formula  space group  system  functional  remark  result
HfMnAs2  P-3m1  -  r²SCAN  -  spectral width of the hyperbolic regime 0.00 eV; interband ε$_2$ averaged over 800–2500 nm 33
V7Ga3  C2/m  -  r²SCAN  -  elastic modulus c$_{44}$ 51.6 GPa; elastic modulus c$_{55}$ 81.4 GPa; elastic modulus c$_{66}$ 111 GPa; elastic modulus c$_{15}$ 33.4 GPa; elastic modulus c$_{25}$ -9.7 GPa; elastic modulus c$_{35}$ -32.6 GPa
KAuTe  P63/mmc  -  r²SCAN+rVV10  -  Im ε$_{inter}$ at ħω = 0.5 eV 15; Im ε$_{inter}$ at ħω = 0.75 eV 8.5; Im ε$_{inter}$ at ħω = 1 eV 6.0; Im ε$_{inter}$ at ħω = 1.25 eV 4.8; Im ε$_{inter}$ at ħω = 1.5 eV 4.2; Im ε$_{inter}$ at ħω = 2 eV 3.6
P63/mmc Co(10-10) on I4/mmm K2HgO2(001)  -  -  r²SCAN+rVV10  this method failed a lab check: work of separation  work of separation (WoS) 1.28 J/m2
hexagonal SrHfZn$_4$  P6/mmm  -  r²SCAN  -  strontium 4d density of states at the Fermi energy per eV per strontium atom 0.60; hafnium 5d density of states at the Fermi energy per eV per hafnium atom 0.86; zinc 3d density of states at the Fermi energy per eV per zinc atom 0.010
tetragonal Fr$_2$NiBr$_5$  I4mm  -  HSE  -  max. abs. magnetic moment per Ni atom (within atomic spheres) 1.21 μB
rhombohedral Y$_2$Pt$_6$Si  R$\bar{3}$m  -  r²SCAN  -  K$_0$ 183 GPa
pyrite-type RuS2  Pa-3  P on S's site  r²SCAN with HSE06 band edges  further charges may be stable  (0/−) thermodynamic transition level above the valence band edge 0.06 eV; (0/−) thermodynamic transition level below the conduction band edge 1.68 eV
orthorhombic La$_2$InSi$_2$  Pbam  -  ab initio molecular dynamics (r²SCAN, at a learned potential's melting point)  with its light atoms made heavier  liquid-phase diffusion constant ⟨D⟩ averaged over all atoms at the computed melting point, from DFT-MD 1.7 10⁻⁵ cm²/s
F8Fr2U  I4/mmm, #139  -  r²SCAN+U  -  average Bader volume per Fr atom 40.7 Å³; average Bader volume per U atom 13.4 Å³; average Bader volume per F atom 15.8 Å³
orthorhombic ErCoSi  Pnma  -  r²SCAN  -  erbium 5d occupation number per atom 2.3; band center ε_5d − E$_F$ of occupied Er states -2.66 eV; cobalt 3d occupation number per atom 7.9; band center ε_3d − E$_F$ of occupied Co states -1.88 eV; silicon 3p occupation number per atom 3.1; band center ε_3p − E$_F$ of occupied Si states -3.06 eV
SrNpIrO6  P-31c  -  r²SCAN+U  -  nearest-neighbour Ir–O distance 2.00 Å; nearest-neighbour Np–O distance 2.09 Å; nearest-neighbour Sr–O distance 2.51 Å
hexagonal RbMgF3  P63/mmc  F vacancy, site 6h at 0.52 0.04 0.25  r²SCAN with HSE06 band edges  further charges may be stable  number of unpaired electrons (q = +1) 0.00; number of unpaired electrons (q = 0) 1; number of unpaired electrons (q = -1) 0.00
hexagonal ordered Zn$_{0.25}$Mg$_{0.75}$  P$\bar{6}$m2  -  r²SCAN  -  wavenumber of the lowest-lying optical phonon at the Brillouin zone centre (negative if imaginary) 89.82 cm⁻¹
orthorhombic Ti$_5$Te  Cmmm  -  r²SCAN  -  titanium 3d density of states at the Fermi energy per eV per titanium atom 0.80; tellurium 5s density of states at the Fermi energy per eV per tellurium atom 0.017; tellurium 5p density of states at the Fermi energy per eV per tellurium atom 0.060
cubic VAu$_3$  Pm$\bar{3}$m  -  GGA-PBEsol  -  magnetic moment 0.8 μB per atom
orthorhombic TiCoGe  Pnma  (210) facet, slab: large  RPBE  -  adsorption energy of atomic nitrogen at the GGA-RPBE level -0.75 eV
orthorhombic VPd$_4$Ag  Pmmm  -  r²SCAN  -  elastic modulus c$_{44}$ 92.3 GPa; elastic modulus c$_{55}$ 34.3 GPa; elastic modulus c$_{66}$ 89.2 GPa
triclinic Tl$_2$SiSe$_3$  P$\bar{1}$  -1.6% biaxial strain in the (001) plane  r²SCAN  -  average volume per atom 29 Å³ per atom
monoclinic NaTlFe$_2$Te$_4$  C2  -  r²SCAN  doubtful: it relaxed to a cell whose proportions differ from the given one's by over 8%  ΔE$_f$ -0.3 eV/atom
tetragonal CrCo$_5$Al$_4$  P4/mmm  -  r²SCAN  -  interband ε$_2$ averaged over 800–2500 nm 30
CoAu2In2  P3m1  -  GGA-PBEsol  -  magnetic moment 0.2 μB per atom
cubic LiPbSb  F$\bar{4}$3m  -  HSE  -  ΔE$_f$ -0.2 eV/atom
NaSbTe2  R-3m  -  r²SCAN  -  shear modulus μ 19 GPa; elastic modulus 47 GPa
rock-salt aluminum monophosphide  Fm$\bar{3}$m  -  HISS  -  DOS within ~0.2 eV of E$_F$ 0.210 states/eV per atom; ⟨v$_F$⟩ 6.800 10⁵ m/s
monoclinic Ti$_6$MnGa$_3$  P2$_1$/m  -  r²SCAN  -  magnetic moment 0.0 μB per atom
orthorhombic ZrCo$_5$Ga$_7$  Imm2  -  r²SCAN  -  zirconium 4d occupation number per atom 3.1; band center ε_4d − E$_F$ of occupied Zr states -2.59 eV; cobalt 3d occupation number per atom 7.8; band center ε_3d − E$_F$ of occupied Co states -2.39 eV; gallium 4s occupation number per atom 1.1; band center ε_4s − E$_F$ of occupied Ga states -7.14 eV
marcasite cobalt disulphide  -  -  r²SCAN with spin–orbit coupling  -  Co orbital magnetic moment (spin quantization axis along b) 0.035 μB
orthorhombic Ag$_2$HgSiS$_4$  Pmn2$_1$  -  r²SCAN with spin–orbit coupling  The undoped crystal's own electrons and holes change the coefficient by 10 μV/K or more up to 10¹⁸ per cm³ at 900 K, and the second set's often at heavier doping and lower temperature too. Those values hang on the gap, and on giving electrons and holes the same relaxation time. r2SCAN usually makes a gap too narrow. HSE06 gives these bands a gap of 1.65 eV  undoped a-axis Seebeck coefficient at 600 K -392 μV/K; undoped a-axis Seebeck coefficient at 900 K -295 μV/K; b-axis Seebeck coefficient α$_b$ (undoped, T = 600 K) -590 μV/K; b-axis Seebeck coefficient α$_b$ (undoped, T = 900 K) -425 μV/K; undoped c-axis Seebeck coefficient at 600 K -684 μV/K; undoped c-axis Seebeck coefficient at 900 K -463 μV/K
α-Zr$_2$N$_2$S  -  at 300 K  r²SCAN  -  κ$_{ph}$ 16 W/m·K; lattice thermal conductivity κ$_{pure}$ of isotopically pure material 17 W/m·K; κ$_{ph}$ with boundary scattering for 100 nm grains 11 W/m·K; lattice contribution to the thermal diffusivity 7.2 mm²/s; volumetric specific heat at constant volume 2.22 MJ/(m³ K); heat-capacity-weighted mean anharmonic linewidth relative to frequency (%) 0.93
Na2Ga2S3Se  C2  -  r²SCAN+rVV10  doubtful: it includes the strain energy of another functional's geometry  ΔE$_f$ -1.1 eV/atom
monoclinic CaInF$_5$  C2/c  La dopant on a Ca site, in the growth that favours it most  r²SCAN with HSE06 band edges  -  defect formation energy with E$_F$ halfway between the VBM and CBM -1.19 eV